Calculated properties

Compound	Theory	Remark	Allen-Feldman thermal conductivity at 300 K [W/(m K)]	Thermal diffusivity at 300 K [mm²/s]
amorphous germanium-selenium (48 at.% Ge and 52 at.% Se)	r²SCAN+rVV10	a learned potential made the glass; this method failed its lab check; its conductivities tend to be low	0.203	0.137
a-Hf-Sr-O (cation ratio Hf:Sr = 72:28)	r²SCAN+rVV10	a learned potential made the glass; this method failed its lab check; its conductivities tend to be low	0.721	0.312
a-La₂₃.₄Hf₁₀.₄Al₉.₅O₂₉.₅N₂₇.₂	r²SCAN+rVV10	a learned potential made the glass; this method failed its lab check; its conductivities tend to be low	0.717	0.341
amorphous gallium-germanium-selenium (19 at.% Ga, 38 at.% Ge and 43 at.% Se)	r²SCAN+rVV10	a learned potential made the glass; this method failed its lab check; its conductivities tend to be low	0.239	0.154
a-Si₀.₁₄₃C₀.₈₅₇:H (37 at.% H, 2.378 g/cc)	r²SCAN+rVV10	a learned potential made the glass; the glass is under strong stress; this method failed its lab check; its conductivities tend to be low	1.11	0.546
amorphous arsenic-tellurium-selenium (32 at.% As, 29 at.% Te and 39 at.% Se)	r²SCAN+rVV10	a learned potential made the glass; this method failed its lab check; its conductivities tend to be low	0.136	0.107
a-Si₂₂.₅Al₁₁.₇Zr₄.₇O₃₉.₈N₂₁.₄	r²SCAN+rVV10	a learned potential made the glass; this method failed its lab check; its conductivities tend to be low	1.08	0.504
amorphous Pb-doped GeO₂ (16 cation % Pb)	r²SCAN+rVV10	a learned potential made the glass; this method failed its lab check; its conductivities tend to be low	0.518	0.266
amorphous indium-tellurium (19 at.% In and 81 at.% Te)	r²SCAN+rVV10	a learned potential made the glass; this method failed its lab check; its conductivities tend to be low	0.135	0.120
a-Si-P-Ti-O (cation ratio Si:P:Ti = 54:30:16)	r²SCAN+rVV10	a learned potential made the glass; this method failed its lab check; its conductivities tend to be low	0.803	0.452
a-Si₄₀O₁₉.₈N₄₀.₂	r²SCAN+rVV10	a learned potential made the glass; this method failed its lab check; its conductivities tend to be low	1.24	0.629
amorphous silicon-nitrogen-oxygen (58 at.% Si, 33 at.% N and 9 at.% O, 2.595 g/cc)	r²SCAN+rVV10	a learned potential made the glass; this method failed its lab check; its conductivities tend to be low	0.906	0.487
a-In₃₁.₄O₅₉.₅Sn₃.₂Zn₅.₉	r²SCAN+rVV10	a learned potential made the glass; this method failed its lab check; its conductivities tend to be low	0.820	0.322
a-Si-Li-Y-O (cation ratio Si:Li:Y = 68:21:11)	r²SCAN+rVV10	a learned potential made the glass; this method failed its lab check; its conductivities tend to be low	0.865	0.435
amorphous Si50B30K20 oxide	r²SCAN+rVV10	a learned potential made the glass; this method failed its lab check; its conductivities tend to be low	0.631	0.374
a-Zr-Ta-Hf-Si-O (cation ratio Zr:Ta:Hf:Si = 43:37:13:7)	r²SCAN+rVV10	a learned potential made the glass; this method failed its lab check; its conductivities tend to be low	0.805	0.343
amorphous germanium-tellurium-sulfur (19 at.% Ge, 72 at.% Te and 9 at.% S)	r²SCAN+rVV10	a learned potential made the glass; this method failed its lab check; its conductivities tend to be low	0.124	0.108
amorphous Zr46Zn30Hf14Ta10 oxide	r²SCAN+rVV10	a learned potential made the glass; this method failed its lab check; its conductivities tend to be low	0.915	0.354
a-Si:H (10 at.% H, 2.313 g/cc)	r²SCAN+rVV10	a learned potential made the glass; this method failed its lab check; its conductivities tend to be low	0.700	0.404
a-Zr-Ta-La-O (cation ratio Zr:Ta:La = 63:20:17)	r²SCAN+rVV10	a learned potential made the glass; this method failed its lab check; its conductivities tend to be low	0.864	0.363
a-In-Ge-Hf-O (cation ratio In:Ge:Hf = 65:22:13)	r²SCAN+rVV10	a learned potential made the glass; this method failed its lab check; its conductivities tend to be low	0.740	0.304
amorphous Si33Te67	r²SCAN+rVV10	a learned potential made the glass; this method failed its lab check; its conductivities tend to be low	0.118	0.112
a-Sn-Ga-Zn-In-O (cation ratio Sn:Ga:Zn:In = 47:25:23:5)	r²SCAN+rVV10	a learned potential made the glass; this method failed its lab check; its conductivities tend to be low	0.828	0.324
amorphous Ta/La-doped HfO₂ (15 cation % Ta and 5 cation % La)	r²SCAN+rVV10	a learned potential made the glass; this method failed its lab check; its conductivities tend to be low	0.817	0.328